* Co6 Si1 W6 (space group R3̄m, #166): r²SCAN cell volume V (hexagonal axes) 489.5 Å³, number of atoms in the cell 39, volume per atom 12.55 Å³
* Mg8Zn3GeTe12 (space group P1): r²SCAN+rVV10 cell volume V 775.9 Å³, number of atoms in the cell 24